Simulation summary

At the r²SCAN level, ZnPt3O4 (P2/m) shows a net magnetic moment of 0.00 μB per formula unit.

According to r2SCAN+rVV10, Al3 N1 Te3 (C2221) has a net magnetic moment of 0.00 μB per formula unit.

At the r²SCAN level, LaPaPd2Si6 (P4mm) (remark: the magnetic order is undecided) shows a net magnetic moment of 0.00 μB per formula unit.

At the r2SCAN+rVV10 level, In3 Te4 (P-3m1) shows a net magnetic moment of 0.00 μB per formula unit.

At the LDA level, Ti4CrWN6 (C2/m) (remark: another spin order may be lower) shows a net magnetic moment of 2.09 μB per formula unit.

According to HSE06, Fe3 Sn1 (P63/mmc) has a net magnetic moment of 8.70 μB per formula unit.

At the r2SCAN+rVV10 level, GaAlS3 (P-3m1) shows a net magnetic moment of 0.00 μB per formula unit.

At the r²SCAN level, Li1 N2 Nb1 (P3m1) shows a net magnetic moment of 0.00 μB per formula unit.